Compound & Space group & Case & Functional & Remark & Result \\
\hline
V$_{2}$WCr$_{3}$ & Cmmm & - & r²SCAN & - & modulus of the V atomic spin moment with SO coupling 0.98 μ_B; modulus of the W atomic spin moment with SO coupling 0.42 μ_B; net μ$_{spin}$ (SOC) 1.29 μB per formula unit \\
okayamalite (Ca$_{2}$SiB$_{2}$O$_{7}$) & - & $\mathrm{V_{B}}$ & HSE06 & further charges may be stable & E(−1/−2) - E$_{VBM}$ 3.45 eV; E$_{CBM}$ - E(−1/−2) 4.28 eV; E(−2/−3) - E$_{VBM}$ 4.12 eV; E$_{CBM}$ - E(−2/−3) 3.61 eV \\
Ag$_{2}$Cr$_{2}$GeS$_{6}$ & C2/m & - & r²SCAN & - & main component V$_{zz}$ of the EFG tensor at Ge -3.37 ×10²¹ V/m²; asymmetry parameter of the electric field gradient at Ge 0.11; Ge quadrupolar coupling constant C$_{Q}$ (absolute value) 16.0 MHz; max. NQR freq. (Ge) 2.66 MHz \\
a-In$_{40}$O$_{60}$ (at.%) & - & $\mathrm{W_{In}}$ & HSE06 & this method missed its lab check; a learned potential made the glass; only 2 of 5 sites gave a value & standard deviation over sites of the vertical charge transition level above the VBM, charge +2 to +3 0.27 eV \\
BaAgBr$_{3}$ & C2/m & - & r2SCAN+rVV10 & - & main component V$_{zz}$ of the EFG tensor at Ag -5.25 ×10²¹ V/m²; asymmetry parameter of the electric field gradient at Ag 0.95; main component V$_{zz}$ of the EFG tensor at Ba -5.82 ×10²¹ V/m²; asymmetry parameter of the electric field gradient at Ba 0.58; Ba quadrupolar coupling constant C$_{Q}$ (absolute value) 33.2 MHz; max. NQR freq. (Ba) 17.5 MHz \\
Y2CoAl4Ge2 & I4/mmm & - & r²SCAN & - & ħω_p,a 3.5 eV; c-axis plasma frequency 1.6 eV \\
Hf$_{2}$ZrSnS$_{8}$ & P1 & 1 GPa & rev-vdW-DF2 & doubtful & m$_{e}$* 0.49 m_0 \\
FeAs$_{4}$ & C222$_{1}$ & $\mathrm{V_{As}}$, 8c site at fractional coordinates (0.22, 0.48, 0.7), growth optimized for forming this defect & r2SCAN with HSE06 band edges & - & defect formation energy at mid-gap 1.73 eV \\
BaMgInSn$_{2}$ & I$\bar{4}$m2 & - & r²SCAN & - & avg. Bader vol. (Ba) 30.1 Å^3; avg. Bader vol. (Mg) 8.5 Å^3; avg. Bader vol. (In) 31.0 Å^3; avg. Bader vol. (Sn) 41.1 Å^3 \\
Cs$_{4}$PH$_{2}$I$_{3}$ & Fmm2 & (010) facet & r²SCAN & - & surface formation energy 0.13 J/m2 \\
Ca(H2SO4)2(HSO4)2 & P-1 & - & r2SCAN+rVV10 & - & B/G 1.87; v$_{l}$ 3.78 km/s; transverse acoustic velocity 2.11 km/s; average sound velocity 2.35 km/s; Debye temperature 308 K; lower limit of lattice thermal conductivity 0.86 W m-1 K-1 \\
Au$_{2}$Al$_{2}$S$_{3}$Se & C2 & - & GGA-PBEsol & - & softest optical mode frequency at q = 0 (negative if unstable) 32.20 cm^-1; mean electronic dielectric constant ε$_{∞}$ 8.115; orientationally averaged refractive index in the long-wavelength limit 2.849 \\